Calculated properties

Crystal	Symmetry	Functional	Weiss temperature θW [K]
monoclinic BiCrAsO6	C2, monoclinic	r2SCAN+U	5.9